- Si (Fd-3m, #227), migration of the As_{Si}–V_{Si} pair, diamond-cubic, net charge 0, unpaired electrons: 1: DFT-r2SCAN migration barrier (in all three dimensions) 1.13 eV, top of the highest hop in which the guest moves 1.09 eV
- CuAu-ordered Ga2SbAs (P-4m2), As migration by the interstitial mechanism, path: the easiest: r2SCAN+rVV10 on a learned potential's paths migration barrier 0.91 eV